Calculated properties

crystal; symmetry; theory; result
tetragonal ordered Sc0.5In0.5N; P4/mmm, no. 123; WC; "cell volume V 48.53 Å³; number of atoms in the cell 4"
AgZn2ScSe4; Pm; vdW-DF-C09; volume of the unit cell (8 atoms) 198.8 Å³
HfTi2NiSi4; Pm; PET-OMat-S (machine-learned potential); "unit cell volume 123.0 Å³; number of formula units Z 1"
monoclinic MgSi16O32; P2/m, no. 10; r²SCAN; "conventional cell volume (Z = 1) 827.1 Å³; volume per atom 16.88 Å³"